Calculated properties

[PBEsol+SOC] MnPdP in P4/nmm, tetragonal, (100) surface plane, 3.6 Å film (remark: doubtful): density of states within about 0.2 eV of the Fermi level = 0.596 states/eV per atom
[r2SCAN+rVV10] hexagonal NbN(10-11)/hexagonal MoS2(0001) interface (remark: this method failed a lab check: work of separation): work of separation = 1.78 J/m²
[DFT-r2SCAN] Mn3RhAs4 in P2/m, monoclinic: plasma frequency = 4.05 eV, rms Fermi velocity = 5.78 ×10⁵ m/s, resistivity times mean free path = 19.2 ×10⁻¹⁶ Ω m², lowest plasma frequency = 3.89 eV, highest plasma frequency = 4.25 eV, resistivity times mean free path along best axis = 17.1 ×10⁻¹⁶ Ω m²
[DFT-HSE06] Mg2BN2Cl in P-6m2, hexagonal: formation energy = -1.24 eV/atom
[r2SCAN+rVV10] monolayer GaS on Cu(110): unrelaxed work of separation = 0.746 J/m², spacing = 2.18 Å, work function of the contact = 4.47 eV, change of vacuum level on adding the sheet = -0.384 eV
[DFT-PBEsol] In5N3As2 in R-3m (remark: without LO-TO splitting): highest zone-center phonon = 404 cm-1
[r2SCAN+DMFT at 600 K with a fixed double counting] HfMnGe in Pnma, double counting: fixed, bands: r2scan, kelvin: 600: magnetic ions' share of the states at the poorer edge of the gap by DMFT, taken as 0 if there is no gap or a wide band sets it = 0.00 %, mean lasting moment of the Mn atoms by DMFT = 2.07 μB
[r2SCAN+U] ZnFeP2O7 in P-1, triclinic: electron mass (at 13° from the normal to the bc plane) = 0.73 m_e, electron mass (at 4° from c) = 0.79 m_e, electron mass (at 17° from b) = 0.96 m_e
[DFT-r2SCAN] Rb2MnSc2S6 in C2/m, monoclinic: site moments (Mn) = 3.12 μB
[r2SCAN+rVV10] Fr2HgPdCl6 in I4/mmm: electrons per atom (filled shells, Hg 5d) = 9.9, band centre from the valence band top (filled shells, Hg 5d) = -6.53 eV, electrons per atom (filled shells, Pd 4d) = 8.7, band centre from the valence band top (filled shells, Pd 4d) = -1.79 eV, electrons per atom (filled shells, Cl 3p) = 5.6, band centre from the valence band top (filled shells, Cl 3p) = -2.59 eV
[HISS] KAg2VO4 in I-42m, tetragonal, (100) surface plane, 5.8 Å film: surface electron affinity = 3.16 eV
[DFT-PBEsol] TaFe2Pt in P4/mmm: volume = 13.2 Å³/atom
[DFT-r2SCAN] ScMnSb2 in P4/nmm, tetragonal: magnetic moment = 0.00 μB/atom
[DFT-r2SCAN] Pd3Tl2Se2 in R-3m, rhombohedral: plasma frequency = 3.02 eV, rms Fermi velocity = 3.89 ×10⁵ m/s, resistivity times mean free path = 22.8 ×10⁻¹⁶ Ω m², lowest plasma frequency = 2.85 eV, highest plasma frequency = 3.10 eV, resistivity times mean free path along best axis = 21.9 ×10⁻¹⁶ Ω m²
[MACE-MPA-0 (machine-learned potential)] InSbO3 in R3m, rhombohedral: bulk modulus = 64 GPa
[DFT-r2SCAN] HfRh2Ag in P4/mmm: absorption of a small sphere in water (400 to 700 nm) = 7.4 μm²/μm³, absorption of a small sphere in water (700 to 1350 nm) = 5.3 μm²/μm³
[DFT-PBEsol] half-Heusler NbIrSn, -1.6% biaxial strain in the (001) plane: energy relative to the unstrained cell = 9.416 meV/atom, mean in-plane stress, positive in tension = -4.572 GPa
[PBEsol+DMFT at 600 K with a fixed double counting] MnPd2Al6 in I4/mmm, double counting: fixed, bands: pbesol, kelvin: 600: magnetic ions' share of the states at the poorer edge of the gap by DMFT, taken as 0 if there is no gap or a wide band sets it = 0.00 %
[PET-OMAD-S (machine-learned potential)] Nb5In2 in C2/m, monoclinic, (100) surface plane, 14.9 Å film: surface energy = 2.04 J/m2
[r2SCAN with HSE06's shift] a-Al-Sr-P-O (cation ratio Al:Sr:P = 53:37:10) (remark: a learned potential made the glass): computed Tauc gap = 5.433 eV, refractive index at 633 nm = 1.654
[DFT-r2SCAN] Zr2Mo3Ir in P6_3/mmc, hexagonal: absorption of a small sphere in water (400 to 700 nm) = 10 μm²/μm³, absorption of a small sphere in water (700 to 1350 nm) = 3.5 μm²/μm³
[r2SCAN+rVV10] CsPuSnSe3 in P21/m: energy above hull = 19 meV/atom, cohesive energy = 4.04 eV/atom, density = 5.73 g/cm³, formation energy with spin-orbit coupling = -1.344 eV/atom
[HSE06+BSE] Na2AlH5 in P4/mmm, +1.2% biaxial strain in the (110) plane: binding energy of the lowest direct exciton = 0.721 eV
[DFT-r2SCAN] Cu2MgTiS2Se2 in Fmm2, orthorhombic: lowest optical phonon at the zone centre (negative if imaginary) = 59.33 cm⁻¹